{"formula": "TaCl4F", "sg": "I-4", "xc": "r2SCAN+rVV10", "field gradient Vzz (Ta) [×10²¹ V/m²]": -14.5, "field gradient's asymmetry (Ta)": 0.48, "quadrupole coupling size (Ta) [MHz]": 1113, "highest NQR line (Ta) [MHz]": 233, "field gradient Vzz (F) [×10²¹ V/m²]": 12.1, "field gradient's asymmetry (F)": 0.26}
{"formula": "In2VO5", "sg": "Cmcm", "xc": "r2SCAN+U", "field gradient Vzz (In) [×10²¹ V/m²]": 10.3, "field gradient's asymmetry (In)": 0.99, "quadrupole coupling size (In) [MHz]": 192, "highest NQR line (In) [MHz]": 29.3, "field gradient Vzz (V) [×10²¹ V/m²]": 12.2, "field gradient's asymmetry (V)": 0.10}
{"formula": "V2WPd", "sg": "Cmmm", "xc": "r²SCAN", "field gradient Vzz (Pd) [×10²¹ V/m²]": -6.89, "field gradient's asymmetry (Pd)": 0.59, "quadrupole coupling size (Pd) [MHz]": 110, "highest NQR line (Pd) [MHz]": 31.2}
{"formula": "YMg2Au4Ga", "sg": "R-3m", "xc": "r²SCAN", "field gradient Vzz (Y) [×10²¹ V/m²]": -1.02, "field gradient's asymmetry (Y)": 0.00, "field gradient Vzz (Mg) [×10²¹ V/m²]": 1.30, "field gradient's asymmetry (Mg)": 0.00, "quadrupole coupling size (Mg) [MHz]": 6.26, "highest NQR line (Mg) [MHz]": 1.88}
{"formula": "GdMgCuAs2", "sg": "P3m1", "xc": "r²SCAN", "field gradient Vzz (Gd) [×10²¹ V/m²]": 0.91, "field gradient's asymmetry (Gd)": 0.09, "quadrupole coupling size (Gd) [MHz]": 27.8, "highest NQR line (Gd) [MHz]": 13.9, "field gradient Vzz (Mg) [×10²¹ V/m²]": -0.39, "field gradient's asymmetry (Mg)": 0.00}
{"formula": "Cs2(HTe)(SeH)", "sg": "Pm", "xc": "r2SCAN+rVV10", "field gradient Vzz (Te) [×10²¹ V/m²]": 73.8, "field gradient's asymmetry (Te)": 0.01, "field gradient Vzz (Se) [×10²¹ V/m²]": 45.5, "field gradient's asymmetry (Se)": 0.00}
{"formula": "Li4Sr3Si2N6", "sg": "C2/m", "xc": "r²SCAN", "field gradient Vzz (Li) [×10²¹ V/m²]": 0.27, "field gradient's asymmetry (Li)": 0.28, "quadrupole coupling size (Li) [MHz]": 0.265, "highest NQR line (Li) [MHz]": 0.134, "field gradient Vzz (Si) [×10²¹ V/m²]": 3.93, "field gradient's asymmetry (Si)": 0.79}
{"formula": "Zr4FeRh", "sg": "P4/mcc", "xc": "r²SCAN", "field gradient Vzz (Zr) [×10²¹ V/m²]": 8.60, "field gradient's asymmetry (Zr)": 0.83, "quadrupole coupling size (Zr) [MHz]": 36.6, "highest NQR line (Zr) [MHz]": 9.96, "field gradient Vzz (Fe) [×10²¹ V/m²]": -3.64, "field gradient's asymmetry (Fe)": 0.00}
{"formula": "MgNi6As4", "sg": "P-6m2", "xc": "r²SCAN", "field gradient Vzz (Mg) [×10²¹ V/m²]": -0.47, "field gradient's asymmetry (Mg)": 0.00, "quadrupole coupling size (Mg) [MHz]": 2.26, "highest NQR line (Mg) [MHz]": 0.679}
{"formula": "Mg14FeCrO16", "sg": "Pmmm", "xc": "r2SCAN+U", "field gradient Vzz (Fe) [×10²¹ V/m²]": 17.0, "field gradient's asymmetry (Fe)": 0.29, "field gradient Vzz (Cr) [×10²¹ V/m²]": -8.62, "field gradient's asymmetry (Cr)": 0.78, "quadrupole coupling size (Cr) [MHz]": 31.3, "highest NQR line (Cr) [MHz]": 17.2}
{"formula": "GdNi2B2C", "sg": "I4/mmm", "xc": "r²SCAN", "field gradient Vzz (C) [×10²¹ V/m²]": -1.71, "field gradient's asymmetry (C)": 0.00}
{"formula": "RbLiSrCl4", "sg": "P2_1/m", "xc": "r2SCAN+rVV10", "field gradient Vzz (Rb) [×10²¹ V/m²]": -2.38, "field gradient's asymmetry (Rb)": 0.21, "quadrupole coupling size (Rb) [MHz]": 7.68, "highest NQR line (Rb) [MHz]": 3.87, "field gradient Vzz (Li) [×10²¹ V/m²]": -0.041, "field gradient's asymmetry (Li)": 0.04}
{"formula": "CaPd12", "sg": "P6/mmm", "xc": "r²SCAN", "field gradient Vzz (Ca) [×10²¹ V/m²]": 0.77, "field gradient's asymmetry (Ca)": 0.00, "quadrupole coupling size (Ca) [MHz]": 0.755, "highest NQR line (Ca) [MHz]": 0.162}
{"formula": "CuNiPdO4", "sg": "Imma", "xc": "r2SCAN+U", "field gradient Vzz (Cu) [×10²¹ V/m²]": -20.8, "field gradient's asymmetry (Cu)": 0.07, "quadrupole coupling size (Cu) [MHz]": 110, "highest NQR line (Cu) [MHz]": 55.3, "field gradient Vzz (Ni) [×10²¹ V/m²]": 1.90, "field gradient's asymmetry (Ni)": 0.12}
{"formula": "Ca6Au2NS", "sg": "P2_1/c", "xc": "r2SCAN+rVV10", "field gradient Vzz (N) [×10²¹ V/m²]": -0.42, "field gradient's asymmetry (N)": 0.84, "quadrupole coupling size (N) [MHz]": 0.206, "highest NQR line (N) [MHz]": 0.197, "field gradient Vzz (S) [×10²¹ V/m²]": -0.46, "field gradient's asymmetry (S)": 0.71}
{"formula": "RbCuPuTe2Se", "sg": "P21/m", "xc": "r2SCAN+rVV10", "field gradient Vzz (Rb) [×10²¹ V/m²]": -2.26, "field gradient's asymmetry (Rb)": 0.15, "quadrupole coupling size (Rb) [MHz]": 7.30, "highest NQR line (Rb) [MHz]": 3.66, "field gradient Vzz (Cu) [×10²¹ V/m²]": -2.26, "field gradient's asymmetry (Cu)": 0.55}
{"formula": "V6CrAl", "sg": "Pm-3", "xc": "r²SCAN", "field gradient Vzz (V) [×10²¹ V/m²]": 4.95, "field gradient's asymmetry (V)": 0.75, "quadrupole coupling size (V) [MHz]": 6.22, "highest NQR line (V) [MHz]": 1.25, "field gradient Vzz (Cr) [×10²¹ V/m²]": 0.00, "field gradient Vzz (Al) [×10²¹ V/m²]": 0.00}
{"formula": "VRhIr2", "sg": "Cmcm", "xc": "r²SCAN", "field gradient Vzz (V) [×10²¹ V/m²]": -1.71, "field gradient's asymmetry (V)": 0.11, "quadrupole coupling size (V) [MHz]": 2.15, "highest NQR line (V) [MHz]": 0.460, "field gradient Vzz (Rh) [×10²¹ V/m²]": -2.70, "field gradient's asymmetry (Rh)": 0.58}
{"formula": "Zr3Fe7ZnAl", "sg": "R3m", "xc": "r²SCAN", "field gradient Vzz (Zn) [×10²¹ V/m²]": -2.68, "field gradient's asymmetry (Zn)": 0.00, "quadrupole coupling size (Zn) [MHz]": 7.90, "highest NQR line (Zn) [MHz]": 2.37, "field gradient Vzz (Al) [×10²¹ V/m²]": 0.04, "field gradient's asymmetry (Al)": 0.00}
{"formula": "LaTcSi", "sg": "P4/nmm", "xc": "r²SCAN", "field gradient Vzz (La) [×10²¹ V/m²]": -4.23, "field gradient's asymmetry (La)": 0.00, "quadrupole coupling size (La) [MHz]": 21.1, "highest NQR line (La) [MHz]": 4.52, "field gradient Vzz (Tc) [×10²¹ V/m²]": 15.6, "field gradient's asymmetry (Tc)": 0.00}
{"formula": "KZn(BH4)3", "sg": "R3", "xc": "r²SCAN", "field gradient Vzz (K) [×10²¹ V/m²]": -1.45, "field gradient's asymmetry (K)": 0.00, "quadrupole coupling size (K) [MHz]": 2.12, "highest NQR line (K) [MHz]": 1.06, "field gradient Vzz (Zn) [×10²¹ V/m²]": 7.79, "field gradient's asymmetry (Zn)": 0.00}
{"formula": "Ag4Te3S8", "sg": "R-3m", "xc": "r²SCAN", "field gradient Vzz (Te) [×10²¹ V/m²]": 8.17, "field gradient's asymmetry (Te)": 0.22}
{"formula": "Sr3CaRhO6", "sg": "R-3c", "xc": "r²SCAN", "field gradient Vzz (Sr) [×10²¹ V/m²]": -6.22, "field gradient's asymmetry (Sr)": 0.52, "quadrupole coupling size (Sr) [MHz]": 45.9, "highest NQR line (Sr) [MHz]": 7.48, "field gradient Vzz (Ca) [×10²¹ V/m²]": -5.83, "field gradient's asymmetry (Ca)": 0.08}
{"formula": "Ba3Ga2Al2", "sg": "Immm", "xc": "r²SCAN", "field gradient Vzz (Ga) [×10²¹ V/m²]": -4.58, "field gradient's asymmetry (Ga)": 0.52, "quadrupole coupling size (Ga) [MHz]": 18.9, "highest NQR line (Ga) [MHz]": 9.88, "field gradient Vzz (Al) [×10²¹ V/m²]": -1.60, "field gradient's asymmetry (Al)": 0.20}
{"formula": "Mo2Pt9Zn", "sg": "P4/mmm", "xc": "r²SCAN", "field gradient Vzz (Mo) [×10²¹ V/m²]": -0.89, "field gradient's asymmetry (Mo)": 0.00, "quadrupole coupling size (Mo) [MHz]": 0.474, "highest NQR line (Mo) [MHz]": 0.142, "field gradient Vzz (Zn) [×10²¹ V/m²]": 0.84, "field gradient's asymmetry (Zn)": 0.00}
{"formula": "CsRb3Se2", "sg": "Pmc21", "xc": "r2SCAN+rVV10", "field gradient Vzz (Cs) [×10²¹ V/m²]": 6.12, "field gradient's asymmetry (Cs)": 0.30, "quadrupole coupling size (Cs) [MHz]": 0.508, "highest NQR line (Cs) [MHz]": 0.108}
{"formula": "Ag4CuSe4", "sg": "P1", "xc": "r2SCAN+rVV10", "field gradient Vzz (Cu) [×10²¹ V/m²]": -1.47, "field gradient's asymmetry (Cu)": 0.85, "quadrupole coupling size (Cu) [MHz]": 7.80, "highest NQR line (Cu) [MHz]": 4.34}
{"formula": "Rb2KPaF8", "sg": "I-4m2", "xc": "r²SCAN", "field gradient Vzz (K) [×10²¹ V/m²]": -0.68, "field gradient's asymmetry (K)": 0.00, "quadrupole coupling size (K) [MHz]": 0.989, "highest NQR line (K) [MHz]": 0.495, "field gradient Vzz (Pa) [×10²¹ V/m²]": -0.54, "field gradient's asymmetry (Pa)": 0.00}
{"formula": "Y2CrO6", "sg": "C2/c", "xc": "r²SCAN", "field gradient Vzz (Y) [×10²¹ V/m²]": 7.39, "field gradient's asymmetry (Y)": 0.40, "field gradient Vzz (Cr) [×10²¹ V/m²]": -1.82, "field gradient's asymmetry (Cr)": 0.66, "quadrupole coupling size (Cr) [MHz]": 6.60, "highest NQR line (Cr) [MHz]": 3.53}
{"formula": "CaNp4O12", "sg": "C2/m", "xc": "r2SCAN+U", "field gradient Vzz (Ca) [×10²¹ V/m²]": 2.77, "field gradient's asymmetry (Ca)": 0.50, "quadrupole coupling size (Ca) [MHz]": 2.73, "highest NQR line (Ca) [MHz]": 0.569}
{"formula": "Ti2Pt2Cu", "sg": "P4/mbm", "xc": "r²SCAN", "field gradient Vzz (Ti) [×10²¹ V/m²]": -3.96, "field gradient's asymmetry (Ti)": 0.98, "quadrupole coupling size (Ti) [MHz]": 23.6, "highest NQR line (Ti) [MHz]": 4.54, "field gradient Vzz (Cu) [×10²¹ V/m²]": 5.20, "field gradient's asymmetry (Cu)": 0.00}
{"formula": "NaAgFeCl5", "sg": "C2/c", "xc": "r2SCAN+U+rVV10", "field gradient Vzz (Fe) [×10²¹ V/m²]": 1.52, "field gradient's asymmetry (Fe)": 0.70}